Simulation summary

## Co2BC (space group P-6m2)
PBEsol+DMFT results
coefficient of the T-linear term in the electronic heat capacity: 5.240 mJ/(mol K²)

## Ge2PdSiSr (space group No. 107)
r2SCAN results
energy above the convex hull: 13 meV per atom
cohesive energy of the solid: 4.21 eV/atom
electronic DOS g(EF): 0.34 per eV per atom
unenhanced Sommerfeld coefficient γ: 4.05 mJ/(mol K²)
ρ: 6.13 g/cm3

## Bi2Sb2TiZr3 (space group No. 156)
PBEsol+DMFT results
coefficient of the T-linear term in the electronic heat capacity: 8.544 mJ/(mol K²)

## LaNi (space group No. 63)
r2SCAN results
energy above the convex hull: 0.0 meV per atom
cohesive energy of the solid: 4.56 eV/atom
electronic DOS g(EF): 0.79 per eV per atom
unenhanced Sommerfeld coefficient γ: 3.74 mJ/(mol K²)
ρ: 7.21 g/cm3
measured: Sommerfeld coefficient = 5 mJ/(mol K²)

## Mn4ScTi (space group No. 216), (111) biaxial strain, ε∥ = -3%, ε⊥ = 0
PBEsol+DMFT results
coefficient of the T-linear term in the electronic heat capacity: 33.360 mJ/(mol K²)

## Co2Ru3 (space group No. 139), +2.4% strain applied along the [001] axis
PBEsol+DMFT results
coefficient of the T-linear term in the electronic heat capacity: 28.880 mJ/(mol K²)

## alpha-Be17Ti2
r²SCAN, harmonic, at constant volume results
harmonic vibrational heat capacity at 298 K calculated with r2SCAN: 296 J/(mol K)

## VFeNiPt (space group I-4m2)
r2SCAN results
energy above the convex hull: 70 meV per atom
cohesive energy of the solid: 5.24 eV/atom
electronic DOS g(EF): 0.76 per eV per atom
unenhanced Sommerfeld coefficient γ: 7.20 mJ/(mol K²)
ρ: 11.68 g/cm3
formation energy E_f calculated with spin–orbit coupling (SOC): -0.321 eV/atom

## La3NiSn(10-10) surface (space group No. 194), 6.4 Å thick
PBEsol+DMFT results
coefficient of the T-linear term in the electronic heat capacity: 11.310 mJ/(mol K²)

## Ni3PdPt4 (space group No. 139), under biaxial strain of +1.5% in the (110) plane
PBEsol+DMFT results
coefficient of the T-linear term in the electronic heat capacity: 53.344 mJ/(mol K²)

## Mn5Os (space group No. 65)
PBEsol+DMFT results
coefficient of the T-linear term in the electronic heat capacity: 45.552 mJ/(mol K²)

## AlGeRh2Y (space group No. 129)
PBEsol+DMFT results
coefficient of the T-linear term in the electronic heat capacity: 7.400 mJ/(mol K²)